Calculated properties

1. YNi2Zn5 [Immm]: r²SCAN energy above hull 85 meV/atom, cohesive energy 2.88 eV/atom, states at Fermi level 0.44 per eV per atom, unenhanced Sommerfeld coefficient 8.40 mJ/(mol K²), density 7.18 g/cm³
2. chalcopyrite cadmium silicon diarsenide (CdSiAs2) [I-42d]: r²SCAN, quasi-harmonic to first order, at constant pressure, with the electrons' part, if any heat capacity at constant pressure at 300 K by r2SCAN 91.2 J/(mol K)
3. AlAu7Ba2 [P-4m2]: r²SCAN energy above hull 111 meV/atom, cohesive energy 3.69 eV/atom, states at Fermi level 0.34 per eV per atom, unenhanced Sommerfeld coefficient 7.9 mJ/(mol K²), density 11.55 g/cm³, formation energy with spin-orbit coupling -0.528 eV/atom
4. Y8BSe3S4 [R-3m]: r²SCAN energy above hull 22 meV/atom, cohesive energy 5.66 eV/atom, states at Fermi level 0.27 per eV per atom, unenhanced Sommerfeld coefficient 10.1 mJ/(mol K²), density 5.09 g/cm³
5. Y8C3S [R-3m]: r²SCAN+rVV10 energy above hull 49 meV/atom, cohesive energy 5.77 eV/atom, states at Fermi level 0.54 per eV per atom, unenhanced Sommerfeld coefficient 15.4 mJ/(mol K²), density 4.53 g/cm³
6. VSbTe4 [C2/m]: r²SCAN+rVV10 energy above hull 88 meV/atom, cohesive energy 3.20 eV/atom, states at Fermi level 0.37 per eV per atom, unenhanced Sommerfeld coefficient 5.28 mJ/(mol K²), density 6.31 g/cm³, formation energy with spin-orbit coupling -0.240 eV/atom
7. ThCr2Si2-type Co2LaP2: r²SCAN vibrational entropy (50 K) 11.0 J/(mol K), vibrational entropy (100 K) 39.5 J/(mol K), vibrational entropy (200 K) 94.5 J/(mol K), vibrational entropy (298 K) 136.5 J/(mol K), vibrational entropy (600 K) 218.0 J/(mol K), vibrational entropy (1000 K) 280.5 J/(mol K)
8. MgPd4Pt2 [C2/m]: r²SCAN energy above hull 36 meV/atom, cohesive energy 4.52 eV/atom, states at Fermi level 1.07 per eV per atom, unenhanced Sommerfeld coefficient 17.57 mJ/(mol K²), density 13.2 g/cm³, formation energy with spin-orbit coupling -0.308 eV/atom
9. TaRhNiO6 [P42nm]: r²SCAN+U vibrational entropy (50 K) 9.9 J/(mol K), vibrational entropy (100 K) 37.8 J/(mol K), vibrational entropy (200 K) 103.5 J/(mol K), vibrational entropy (298 K) 163.8 J/(mol K), vibrational entropy (600 K) 297.0 J/(mol K), vibrational entropy (1000 K) 405.9 J/(mol K)
10. CaRuGe [P4/nmm]: r²SCAN energy above hull 0.0 meV/atom, cohesive energy 4.69 eV/atom, states at Fermi level 0.33 per eV per atom, unenhanced Sommerfeld coefficient 2.34 mJ/(mol K²), density 5.74 g/cm³
11. CrFe4Rh [F-43m], +2.25% biaxial strain in the (001) plane, other dimensions held: PBEsol+DMFT electronic heat capacity coefficient γ 174.90 mJ/(mol K²)
12. Al3Fe2Ti3 [P-62m]: r²SCAN energy above hull 94 meV/atom, cohesive energy 4.56 eV/atom, states at Fermi level 0.61 per eV per atom, unenhanced Sommerfeld coefficient 11.52 mJ/(mol K²), density 4.65 g/cm³